tetragonal BaReF8 [P4/nmm, no. 129] was studied in r2SCAN meta-GGA, where its unit cell volume equals 258.2 Å³ and its number of formula units Z equals 2. hexagonal Ag5In [P-62m, no. 189] was studied in DFT (PBEsol), where its unit cell volume equals 103.9 Å³, its number of atoms in the cell equals 6 and its volume per atom equals 17.32 Å³.